Computed values

Q: What does GGA-PBEsol give for CaGe2O5 in Pbam?
A: The volume of the conventional unit cell is 349.0 Å³ and the number of formula units Z is 4.

Q: What does r²SCAN give for Ba2O5Se in P21/c?
A: The cell volume V is 601.3 Å³, the number of formula units Z is 4 and the volume per atom is 18.79 Å³.

Task: estimate the r2SCAN+rVV10 result for ScSbF6 in P21.
Answer: cell volume (16 atoms) 204.6 Å³

Task: estimate the Stillinger-Weber (force field) result for 4H-SeZn in P63mc.
Answer: volume of the unit cell 182.2 Å³, number of formula units Z 4 and volume per atom 22.77 Å³

Task: estimate the r2SCAN+SOC result for Pd7Zn in I4/mmm.
Answer: unit cell volume (16 atoms) 235.2 Å³ and volume per atom 14.70 Å³

Task: estimate the DFT-LDA result for Cu2MgRh in P4/mmm.
Answer: cell volume V (4 atoms) 50.46 Å³

Q: What does rev-vdW-DF2 give for ordered Ta0.5Nb0.5S2 in Pc?
A: The unit cell volume (12 atoms) is 231.0 Å³ and the volume per atom is 19.25 Å³.

Task: estimate the r²SCAN result for LiNbNi2Sb2 in I-42d.
Answer: unit cell volume (24 atoms) 415.7 Å³

Task: estimate the rev-vdW-DF2 result for AlBN2 in Pm.
Answer: volume of the unit cell (4 atoms) 38.14 Å³ and volume per atom 9.534 Å³

Q: What does PET-OMAD-S (machine-learned potential) give for GaLuSn2 in P4/nmm?
A: The unit-cell volume (8 atoms) is 179.5 Å³.

Q: What does OFR2 give for TiVZr2 in F-43m (remark: doubtful)?
A: The volume of the unit cell is 311.7 Å³ and the number of atoms in the cell is 16.

Task: estimate the r²SCAN result for KAgZrTe3 in P21/m.
Answer: unit cell volume 379.8 Å³ and number of formula units Z 2

Q: What does GGA-PBEsol give for Ge2Si4W3 in I4/mmm?
A: The cell volume (Z = 2) is 250.0 Å³.

Q: What does PBE+D3 give for Ga3AlN4 in P3m1?
A: The cell volume V (8 atoms) is 91.22 Å³.

Q: What does PBE+D3 give for Al3AsPSb in P3m1?
A: The unit cell volume is 145.6 Å³, the number of atoms in the cell is 6 and the volume per atom is 24.26 Å³.

Q: What does r2SCAN+rVV10 give for ordered TaSnS3.5Se0.5 in P3m1?
A: The unit cell volume (12 atoms) is 259.3 Å³.

Q: What does HSE give for AcHNaP in P4/nmm?
A: The unit cell volume (8 atoms) is 166.0 Å³ and the volume per atom is 20.75 Å³.

Task: estimate the r2SCAN+rVV10 result for IrRhSi2Sr2 in P-4m2.
Answer: unit cell volume (6 atoms) 145.2 Å³ and volume per atom 24.20 Å³

Q: What does SCAN+rVV10 give for laitakarite (Bi4Se3) in R-3m?
A: The conventional cell volume (hexagonal axes) is 633.2 Å³ and the number of formula units Z is 3.

Task: estimate the GGA-PBE result for PbMg5SeTe5 in P3m1.
Answer: unit cell volume (Z = 1) 420.4 Å³

Q: What does r2SCAN+rVV10 give for Cd4P3Rb in R-3m?
A: The cell volume V (hexagonal axes) is 597.1 Å³, the number of atoms in the cell is 24 and the volume per atom is 24.88 Å³.

Q: What does GGA-PBEsol give for HgS in P63mc?
A: The unit cell volume (Z = 8) is 410.0 Å³.

Task: estimate the r2SCAN+rVV10 result for Cs6TaTe8V in Pmn21.
Answer: volume of the conventional unit cell (Z = 2) 1437 Å³

Task: estimate the PET-MAD-S 1.6 (machine-learned potential) result for CaInLaLi in P42/mmc.
Answer: cell volume (8 atoms) 232.1 Å³